First-principles data

Within r2SCAN meta-GGA, the Nb-Ir-Ni compound Nb₃IrNi₂ (P4/mmm) (remark: without LO-TO splitting) is found to have a highest zone-center phonon frequency of 231 cm-1. the rhodium–gallium arsenide (110) interface was studied in r2SCAN meta-GGA, where its interface energy equals -0.13 J/m². Within r2SCAN meta-GGA, the Sr-Au compound SrAu₅ (R32) is found to have a mean interband ε2 from 800 to 2500 nm of 39. the Y-Rh-Ir-Al compound Y₂RhIrAl (Imm2) was studied in PBEsol+SOC, where its superconducting gap equals 0.072 meV, its London penetration depth equals 78 nm, its coherence length equals 760 nm, its Sommerfeld coefficient with phonon enhancement equals 8.5 mJ/(K² mol of formula units), its states of both spins at Fermi level equals 0.50 per eV per atom and its plasma energy equals 3.0 eV.